Computed values

When tetragonal ZnAl2SiP4 (P-42m, tetragonal) is calculated with HSE06 with spin-orbit coupling, the calculated band gap is 1.8 eV.